revM06 predicts that cubic trisodium antimonide (+1% uniaxial deformation along [001]) has a theoretical band gap E$_g$ of 2.7 eV. Experimentally, Na3Sb (hexagonal, P63/mmc) has a band gap of 1.1 eV (n-type photocathode).
PBEsol predicts that LaTeO$_3$F [P$\bar{1}$, no. 2] has a cell volume per atom of 19 Å3/atom.
r2SCAN predicts that Rh$_5$IrPt$_2$ [I4/mmm, no. 139] has a theoretical band gap E$_g$ of 0.0 eV.
r2SCAN predicts that Y2Rh3Zn [P63/mmc] has an interband imaginary permittivity ε″ at 3 eV of 17 and an interband imaginary permittivity ε″ at 5 eV of 6.6.
r2SCAN with HSE06 band edges gives the scandium vacancy (VSc) in Y$_2$ScInS$_6$ [R3, no. 146] (remark: further charges may be stable) an ε(3+/+) − E$_v$ of 0.65 eV, an E$_c$ − ε(3+/+) of 1.99 eV, an ε(+/−) − E$_v$ of 1.03 eV, an E$_c$ − ε(+/−) of 1.62 eV, an ε(−/3−) − E$_v$ of 1.34 eV and an E$_c$ − ε(−/3−) of 1.31 eV.
rMS-RPBEl gives NbPdAg [I4mm, no. 107] (remark: doubtful: the average over energy may be far from the value at the Fermi level itself, and can even change the other way) a mean density of states in a window of roughly ±0.2 eV centred on E$_F$ of 0.524 states/eV per atom.
r2SCAN predicts that Er3CuGeS7 [P63] has a n(Er 5d) per atom summed over filled states of 1.8, a n(Cu 3d) per atom summed over filled states of 9.7, a normalized first moment of the occupied Cu 3d projected density of states about the VBM of -1.83 eV, a n(Ge 4s) per atom summed over filled states of 1.2, a normalized first moment of the occupied Ge 4s projected density of states about the VBM of -10.41 eV and a n(Ge 4p) per atom summed over filled states of 2.2.
r2SCAN+rVV10 gives KSb$_2$F$_7$ [P2$_1$/c, no. 14] a ratio of bulk modulus to shear modulus of 2.47, a v$_l$ of 3.13 km s⁻¹, a transverse acoustic velocity of 1.61 km s⁻¹, a mean acoustic wave velocity of 1.80 km s⁻¹, a Θ$_D$ of 213 K and a minimum lattice thermal conductivity of 0.56 W/(m K).
r2SCAN predicts that Nd$_3$Ga [Pm$\bar{3}$m, no. 221] has a Nd 5d PDOS at E$_F$ (states/eV/Nd atom) of 1.37, a Ga 4s PDOS at E$_F$ (states/eV/Ga atom) of 0.008 and a Ga 4p PDOS at E$_F$ (states/eV/Ga atom) of 0.75.
r2SCAN+rVV10 gives Cs2MgHgI6 [P1] a mean Bader charge on cesium atoms of 0.84 e, a mean Bader charge on magnesium atoms of 1.65 e, a mean Bader charge on mercury atoms of 0.42 e and a mean Bader charge on iodine atoms of -0.62 e.
HSE06 predicts that sulvanite copper niobium sulfide has a theoretical E$_g$^dir of 3.16 eV.
r2SCAN gives Ba2AuAs [R-3m] (remark: without LO-TO splitting) a top zone-centre optical mode of 127 cm-1.
PET-OMAD-S (machine-learned potential) predicts that MgHg2S3 [Immm] has a lowest zone-centre optic mode frequency (negative when imaginary) of 51.39 cm-1.
r2SCAN gives Y$_5$ScPd$_6$ [Immm, no. 71] a nearest-neighbour Sc–Pd distance of 2.88 angstrom and a nearest-neighbour Y–Pd distance of 2.94 angstrom.
r2SCAN predicts that the (001) surface of BaCu9Si4 [I4/mcm] (remark: on (001), next to Cu) has a kinetic barrier to dissociation of surface-bound H$_2$ with the r2SCAN meta-GGA of 0.50 eV, a r2SCAN activation energy for H$_2$ dissociation from the gas phase of 0.435 eV and a transition-state energy E$_{TS}$ for dissociative adsorption of H$_2$ (r²SCAN) of 0.43 eV.
r2SCAN+U gives Ba4UPu3O12 [P-1] a saturation magnetisation μ_0M_s of 0.48 T.
r2SCAN predicts that Y2Ir4CuGe3 [P-4m2] has a ρλ along the worst axis of 31.2 ×10⁻¹⁶ Ω m².
r2SCAN+SOC gives negative charge carriers (e⁻) in Cu$_2$HgSnSe$_3$S [Cm, no. 8] (remark: The undoped crystal's own electrons and holes change the coefficient by 10 μV/K or more up to 10¹⁸ per cm³ at 300 K, up to 10¹⁹ at 600 K and up to 10²⁰ at 900 K, and the second set's often at heavier doping and lower temperature too. Those values hang on the gap, and on giving electrons and holes the same relaxation time. r2SCAN can close a real gap. HSE06 gives these bands a gap of 0.40 eV) a peak τ-scaled power factor σS²/τ at 600 K under the constraint abs(S) ≥ 100 μV K⁻¹ of 9.8 ×10¹⁰ W/(m K² s) and a peak τ-scaled power factor σS²/τ at 900 K under the constraint abs(S) ≥ 100 μV K⁻¹ of 22 ×10¹⁰ W/(m K² s).
HSE06 predicts that TlMnInF6 [P-31c] has a theoretical band gap E$_g$ of 4.3 eV.
r2SCAN+rVV10 gives Ac3AgSiSe7 [P63] a density of 6.85 g/cc, an energy above the convex hull of competing phases of -52 meV atom⁻¹ and a cohesive energy (E$_{coh}$) of 4.92 eV/atom.
r2SCAN+rVV10 gives RuPoBr$_6$ [Cm, no. 8] an enthalpy of formation of -0.4 eV/atom.
HSE06 gives InSiTe$_3$ [C2/m, no. 12] an electronic dielectric constant of 9.66, a n of 3.11, an optical birefringence of 0.704, an optical reflectivity at photon energies below E$_g$ of 0.263 and a clamped-ion polarisability of 28.1 Å³ per formula unit.
r2SCAN predicts that CaScAlSiO6 [C2] has a square of the largest thickness-shear coupling factor k of 0.7 %, a maximum effective transverse piezoelectric coefficient e$_{31}$,f of 0.21 C m⁻² and an energy harvesting figure of merit in the optimum orientation of 0.47 GPa.
r2SCAN+rVV10 predicts that PtC$_{10}$N$_2$H$_{10}$Cl$_2$ [P$\bar{1}$, no. 2] has an electron effective mass at 27° from the normal to the bc plane of 0.78 mₑ, a m$_e$* at 5° from [01$\bar{1}$] of 1.9 mₑ and a m$_e$* at 13° from [111] of 2.5 mₑ.